According to PET-OMat-S (machine-learned potential), ordered Mg0.5Zn0.5O (P3m1, no. 156) has a lowest ω_opt(Γ) (< 0 if imaginary) of 131.7 cm-1, an orientation-averaged phonon thermal conductivity at 300 K of 40.52 W m-1 K-1, a κ_lat ⊥ c at 300 K of 44.92 W m-1 K-1, a c-axis κ_lat at 300 K of 31.73 W m-1 K-1 and an isotopically pure lattice thermal conductivity κ_pure at 300 K, averaged over x, y and z of 43.67 W m-1 K-1. According to PET-OMAD-S (machine-learned potential), CuAl (R-3m, no. 166) has a lowest ω_opt(Γ) (< 0 if imaginary) of 139.3 cm-1.